With r2SCAN meta-GGA, we obtain for Y6AsN2S2 in C2/m an ε″ (interband, 0.5 eV) of 34, an ε″ (interband, 0.75 eV) of 19, an ε″ (interband, 1 eV) of 13, an ε″ (interband, 1.25 eV) of 13, an ε″ (interband, 1.5 eV) of 12 and an ε″ (interband, 2 eV) of 6.8.
Calculations on CaPd9In2 in P4/mmm with r2SCAN meta-GGA yield an ε″ (interband, 3 eV) of 9.5 and an ε″ (interband, 5 eV) of 5.3.
With r2SCAN meta-GGA, we obtain for Ti3CPN in P-3m1 an ε″ (interband, 3 eV) of 11 and an ε″ (interband, 5 eV) of 8.8.
Calculations on MgNiIr₂ in C2/m with r2SCAN meta-GGA yield an ε″ (interband, 0.5 eV) of 78, an ε″ (interband, 0.75 eV) of 62, an ε″ (interband, 1 eV) of 49, an ε″ (interband, 1.25 eV) of 41, an ε″ (interband, 1.5 eV) of 37 and an ε″ (interband, 2 eV) of 22.
Calculations on Sr₃PdSn₃Bi₂ in P6̄2m with r2SCAN+rVV10 yield an ε″ (interband, 3 eV) of 10 and an ε″ (interband, 5 eV) of 7.3.
With r2SCAN meta-GGA, we obtain for SrCu₅Ga₇ in Imm2 an ε″ (interband, 0.5 eV) of 90, an ε″ (interband, 0.75 eV) of 55, an ε″ (interband, 1 eV) of 54, an ε″ (interband, 1.25 eV) of 48, an ε″ (interband, 1.5 eV) of 45 and an ε″ (interband, 2 eV) of 31.
Calculations on MgHfIn in P6₃/mmc with r2SCAN meta-GGA yield an ε″ (interband, 0.5 eV) of 25, an ε″ (interband, 0.75 eV) of 37, an ε″ (interband, 1 eV) of 32, an ε″ (interband, 1.25 eV) of 27, an ε″ (interband, 1.5 eV) of 23 and an ε″ (interband, 2 eV) of 22.